{"formula": "Ru4TaHf3", "sg": "P4/mmm", "xc": "r2SCAN", "elastic stiffness C11 [GPa]": 361, "elastic stiffness C12 [GPa]": 161, "elastic stiffness C13 [GPa]": 144, "elastic stiffness C33 [GPa]": 378, "elastic stiffness C44 [GPa]": 87.2, "elastic stiffness C66 [GPa]": 87.6}